Computed values

CaIrPtAl2 [P4/nmm] by DFT-r2SCAN => Drude plasma frequency 4.62 eV, r.m.s. Fermi speed 6.45 ×10⁵ m/s, ρλ 15.3 ×10⁻¹⁶ Ω m², smallest principal plasma frequency 3.37 eV, highest plasma frequency ω_p in any direction 5.13 eV, electrical resistivity times electron mean free path (ρ·λ) for transport along the best axis 12.3 ×10⁻¹⁶ Ω m²
calcium lanthanum aluminum oxide (Ca2LaAlO) [P4/mmm] by DFT-r2SCAN => Drude plasma frequency 1.18 eV, r.m.s. Fermi speed 2.80 ×10⁵ m/s, ρλ 118 ×10⁻¹⁶ Ω m², smallest principal plasma frequency 0.55 eV, highest plasma frequency ω_p in any direction 1.39 eV, electrical resistivity times electron mean free path (ρ·λ) for transport along the best axis 92.3 ×10⁻¹⁶ Ω m²
CrNi4Cu intermetallic [P4/mmm] by DFT-r2SCAN => Drude plasma frequency 3.62 eV, r.m.s. Fermi speed 2.23 ×10⁵ m/s, ρλ 10.5 ×10⁻¹⁶ Ω m², smallest principal plasma frequency 2.97 eV, highest plasma frequency ω_p in any direction 3.90 eV, electrical resistivity times electron mean free path (ρ·λ) for transport along the best axis 9.17 ×10⁻¹⁶ Ω m²
zirconium telluride (Zr2Te3) [C2/c] by r2SCAN+rVV10 => Drude plasma frequency 3.44 eV, r.m.s. Fermi speed 4.86 ×10⁵ m/s, ρλ 21.5 ×10⁻¹⁶ Ω m², smallest principal plasma frequency 2.45 eV, highest plasma frequency ω_p in any direction 4.18 eV, electrical resistivity times electron mean free path (ρ·λ) for transport along the best axis 15.3 ×10⁻¹⁶ Ω m²
α-VIr [Cmmm] by DFT-r2SCAN => Drude plasma frequency 3.30 eV, r.m.s. Fermi speed 3.79 ×10⁵ m/s, ρλ 18.6 ×10⁻¹⁶ Ω m², smallest principal plasma frequency 2.73 eV, highest plasma frequency ω_p in any direction 3.96 eV, electrical resistivity times electron mean free path (ρ·λ) for transport along the best axis 12.9 ×10⁻¹⁶ Ω m²
Ni2GeSe3 [Imm2] by DFT-r2SCAN => Drude plasma frequency 2.80 eV, r.m.s. Fermi speed 3.27 ×10⁵ m/s, ρλ 22.1 ×10⁻¹⁶ Ω m², smallest principal plasma frequency 2.17 eV, highest plasma frequency ω_p in any direction 3.53 eV, electrical resistivity times electron mean free path (ρ·λ) for transport along the best axis 14.7 ×10⁻¹⁶ Ω m²
La4SiPSe2 [P2/m] by r2SCAN+rVV10 => Drude plasma frequency 3.23 eV, r.m.s. Fermi speed 6.43 ×10⁵ m/s, ρλ 30.3 ×10⁻¹⁶ Ω m², smallest principal plasma frequency 3.16 eV, highest plasma frequency ω_p in any direction 3.27 eV, electrical resistivity times electron mean free path (ρ·λ) for transport along the best axis 29.4 ×10⁻¹⁶ Ω m²
CoNi5Zn4 intermetallic [P4/mmm] by DFT-r2SCAN => Drude plasma frequency 5.55 eV, r.m.s. Fermi speed 5.71 ×10⁵ m/s, ρλ 10.7 ×10⁻¹⁶ Ω m², smallest principal plasma frequency 5.18 eV, highest plasma frequency ω_p in any direction 6.20 eV, electrical resistivity times electron mean free path (ρ·λ) for transport along the best axis 10.6 ×10⁻¹⁶ Ω m²
lanthanum nickel selenide (La2NiSe) [Cmcm] by r2SCAN+rVV10 => Drude plasma frequency 2.51 eV, r.m.s. Fermi speed 3.22 ×10⁵ m/s, ρλ 26.8 ×10⁻¹⁶ Ω m², smallest principal plasma frequency 1.35 eV, highest plasma frequency ω_p in any direction 3.22 eV, electrical resistivity times electron mean free path (ρ·λ) for transport along the best axis 16.5 ×10⁻¹⁶ Ω m²
PtZnIn intermetallic [F-43m] by DFT-r2SCAN => Drude plasma frequency 7.98 eV, r.m.s. Fermi speed 11.2 ×10⁵ m/s, ρλ 8.99 ×10⁻¹⁶ Ω m²
niobium chromium silicide (NbCrSi) [Pnma] by DFT-r2SCAN => Drude plasma frequency 1.48 eV, r.m.s. Fermi speed 2.29 ×10⁵ m/s, ρλ 53.7 ×10⁻¹⁶ Ω m², smallest principal plasma frequency 1.46 eV, highest plasma frequency ω_p in any direction 1.51 eV, electrical resistivity times electron mean free path (ρ·λ) for transport along the best axis 52.1 ×10⁻¹⁶ Ω m²
niobium selenide (Nb2Se3) [P3m1] by r2SCAN+rVV10 => Drude plasma frequency 2.26 eV, r.m.s. Fermi speed 2.92 ×10⁵ m/s, ρλ 35.2 ×10⁻¹⁶ Ω m², smallest principal plasma frequency 0.87 eV, highest plasma frequency ω_p in any direction 2.70 eV, electrical resistivity times electron mean free path (ρ·λ) for transport along the best axis 25.3 ×10⁻¹⁶ Ω m²
Ca13Zn2 intermetallic [P-1] by DFT-r2SCAN => Drude plasma frequency 1.98 eV, r.m.s. Fermi speed 2.57 ×10⁵ m/s, ρλ 35.4 ×10⁻¹⁶ Ω m², smallest principal plasma frequency 1.81 eV, highest plasma frequency ω_p in any direction 2.23 eV, electrical resistivity times electron mean free path (ρ·λ) for transport along the best axis 29.0 ×10⁻¹⁶ Ω m²
Ba2CuAl intermetallic [Amm2] by DFT-r2SCAN => Drude plasma frequency 2.40 eV, r.m.s. Fermi speed 3.34 ×10⁵ m/s, ρλ 30.1 ×10⁻¹⁶ Ω m², smallest principal plasma frequency 1.78 eV, highest plasma frequency ω_p in any direction 2.92 eV, electrical resistivity times electron mean free path (ρ·λ) for transport along the best axis 20.8 ×10⁻¹⁶ Ω m²
calcium niobium nickel arsenide (Ca2NbNi3As4) [P-4m2] by DFT-r2SCAN => Drude plasma frequency 3.06 eV, r.m.s. Fermi speed 3.48 ×10⁵ m/s, ρλ 20.3 ×10⁻¹⁶ Ω m², smallest principal plasma frequency 1.63 eV, highest plasma frequency ω_p in any direction 3.56 eV, electrical resistivity times electron mean free path (ρ·λ) for transport along the best axis 15.4 ×10⁻¹⁶ Ω m²
barium palladium copper phosphide (BaPdCu5P2) [P4/mmm] by DFT-r2SCAN => Drude plasma frequency 3.64 eV, r.m.s. Fermi speed 4.63 ×10⁵ m/s, ρλ 20.1 ×10⁻¹⁶ Ω m², smallest principal plasma frequency 2.26 eV, highest plasma frequency ω_p in any direction 4.16 eV, electrical resistivity times electron mean free path (ρ·λ) for transport along the best axis 15.6 ×10⁻¹⁶ Ω m²
BaAu2GaSn [I-4m2] by DFT-r2SCAN => Drude plasma frequency 5.24 eV, r.m.s. Fermi speed 7.51 ×10⁵ m/s, ρλ 14.5 ×10⁻¹⁶ Ω m², smallest principal plasma frequency 3.53 eV, highest plasma frequency ω_p in any direction 5.91 eV, electrical resistivity times electron mean free path (ρ·λ) for transport along the best axis 11.4 ×10⁻¹⁶ Ω m²
lanthanum tin germanide (La8Sn2Ge) [C2/m] by DFT-r2SCAN => Drude plasma frequency 2.00 eV, r.m.s. Fermi speed 2.21 ×10⁵ m/s, ρλ 29.6 ×10⁻¹⁶ Ω m², smallest principal plasma frequency 1.84 eV, highest plasma frequency ω_p in any direction 2.25 eV, electrical resistivity times electron mean free path (ρ·λ) for transport along the best axis 24.0 ×10⁻¹⁶ Ω m²
Rh7Sn intermetallic [Fm-3m] by DFT-r2SCAN => Drude plasma frequency 6.71 eV, r.m.s. Fermi speed 5.04 ×10⁵ m/s, ρλ 5.76 ×10⁻¹⁶ Ω m²
copper niobium tungsten telluride (Cu6NbWTe8) [P-4m2] by r2SCAN+rVV10 => Drude plasma frequency 1.14 eV, r.m.s. Fermi speed 1.96 ×10⁵ m/s, ρλ 80.6 ×10⁻¹⁶ Ω m², smallest principal plasma frequency 1.04 eV, highest plasma frequency ω_p in any direction 1.34 eV, electrical resistivity times electron mean free path (ρ·λ) for transport along the best axis 61.6 ×10⁻¹⁶ Ω m²
V4CrMn5 intermetallic [P4/mmm] by DFT-r2SCAN => Drude plasma frequency 4.19 eV, r.m.s. Fermi speed 3.96 ×10⁵ m/s, ρλ 14.1 ×10⁻¹⁶ Ω m², smallest principal plasma frequency 4.08 eV, highest plasma frequency ω_p in any direction 4.41 eV, electrical resistivity times electron mean free path (ρ·λ) for transport along the best axis 13.7 ×10⁻¹⁶ Ω m²
AgInGa11 intermetallic [C2/m] by DFT-r2SCAN => Drude plasma frequency 6.61 eV, r.m.s. Fermi speed 9.21 ×10⁵ m/s, ρλ 11.1 ×10⁻¹⁶ Ω m², smallest principal plasma frequency 6.09 eV, highest plasma frequency ω_p in any direction 7.20 eV, electrical resistivity times electron mean free path (ρ·λ) for transport along the best axis 9.58 ×10⁻¹⁶ Ω m²
cesium thallium mercury bromide (CsTl2HgBr6) [Cm] by r2SCAN+rVV10 => Drude plasma frequency 2.32 eV, r.m.s. Fermi speed 6.53 ×10⁵ m/s, ρλ 59.8 ×10⁻¹⁶ Ω m², smallest principal plasma frequency 0.30 eV, highest plasma frequency ω_p in any direction 3.91 eV, electrical resistivity times electron mean free path (ρ·λ) for transport along the best axis 21.0 ×10⁻¹⁶ Ω m²
YAu2Zn3 intermetallic [P6/mmm] by DFT-r2SCAN => Drude plasma frequency 4.86 eV, r.m.s. Fermi speed 6.27 ×10⁵ m/s, ρλ 16.2 ×10⁻¹⁶ Ω m², smallest principal plasma frequency 4.20 eV, highest plasma frequency ω_p in any direction 5.97 eV, electrical resistivity times electron mean free path (ρ·λ) for transport along the best axis 12.5 ×10⁻¹⁶ Ω m²
barium palladium germanide (Ba3Pd3Ge) [Cmcm] by DFT-r2SCAN => Drude plasma frequency 2.20 eV, r.m.s. Fermi speed 2.70 ×10⁵ m/s, ρλ 30.5 ×10⁻¹⁶ Ω m², smallest principal plasma frequency 1.51 eV, highest plasma frequency ω_p in any direction 2.97 eV, electrical resistivity times electron mean free path (ρ·λ) for transport along the best axis 19.0 ×10⁻¹⁶ Ω m²
yttrium platinum gallium silicide (YPt2GaSi) [P4/nmm] by DFT-r2SCAN => Drude plasma frequency 4.95 eV, r.m.s. Fermi speed 6.06 ×10⁵ m/s, ρλ 12.5 ×10⁻¹⁶ Ω m², smallest principal plasma frequency 3.36 eV, highest plasma frequency ω_p in any direction 5.58 eV, electrical resistivity times electron mean free path (ρ·λ) for transport along the best axis 9.67 ×10⁻¹⁶ Ω m²
VMoRuPt intermetallic [Pmmm] by DFT-r2SCAN => Drude plasma frequency 6.80 eV, r.m.s. Fermi speed 5.90 ×10⁵ m/s, ρλ 6.61 ×10⁻¹⁶ Ω m², smallest principal plasma frequency 6.57 eV, highest plasma frequency ω_p in any direction 7.00 eV, electrical resistivity times electron mean free path (ρ·λ) for transport along the best axis 5.78 ×10⁻¹⁶ Ω m²
La3GeBi [Cmcm] by r2SCAN+rVV10 => Drude plasma frequency 2.29 eV, r.m.s. Fermi speed 3.14 ×10⁵ m/s, ρλ 31.9 ×10⁻¹⁶ Ω m², smallest principal plasma frequency 1.95 eV, highest plasma frequency ω_p in any direction 2.70 eV, electrical resistivity times electron mean free path (ρ·λ) for transport along the best axis 24.5 ×10⁻¹⁶ Ω m²
Sc4Ni3Rh [Pmmm] by DFT-r2SCAN => Drude plasma frequency 5.70 eV, r.m.s. Fermi speed 5.77 ×10⁵ m/s, ρλ 9.02 ×10⁻¹⁶ Ω m², smallest principal plasma frequency 5.04 eV, highest plasma frequency ω_p in any direction 6.10 eV, electrical resistivity times electron mean free path (ρ·λ) for transport along the best axis 8.08 ×10⁻¹⁶ Ω m²
ScRhPtGa [I-4m2] by DFT-r2SCAN => Drude plasma frequency 5.33 eV, r.m.s. Fermi speed 8.48 ×10⁵ m/s, ρλ 14.8 ×10⁻¹⁶ Ω m², smallest principal plasma frequency 2.65 eV, highest plasma frequency ω_p in any direction 8.44 eV, electrical resistivity times electron mean free path (ρ·λ) for transport along the best axis 6.02 ×10⁻¹⁶ Ω m²
yttrium hafnium phosphide (YHf2P3) [Immm] by DFT-r2SCAN => Drude plasma frequency 5.55 eV, r.m.s. Fermi speed 8.57 ×10⁵ m/s, ρλ 14.0 ×10⁻¹⁶ Ω m², smallest principal plasma frequency 5.14 eV, highest plasma frequency ω_p in any direction 5.88 eV, electrical resistivity times electron mean free path (ρ·λ) for transport along the best axis 12.4 ×10⁻¹⁶ Ω m²
Hg2TcF5 [C2/m] by r2SCAN+rVV10 => Drude plasma frequency 3.05 eV, r.m.s. Fermi speed 7.49 ×10⁵ m/s, ρλ 41.6 ×10⁻¹⁶ Ω m², smallest principal plasma frequency 0.44 eV, highest plasma frequency ω_p in any direction 5.20 eV, electrical resistivity times electron mean free path (ρ·λ) for transport along the best axis 14.5 ×10⁻¹⁶ Ω m²